monoclinic C12H8CuN6O7 (C2/c, No. 15) / r2SCAN+rVV10 / valence band edge splitting ΔE_v between spin channels 0.22 eV / width of the fully spin-polarized energy window above the CBM 0.61 eV